Sc3CoIn3Ge2 (space group P-62m); PET-OMat-S (machine-learned potential); compression modulus 84 GPa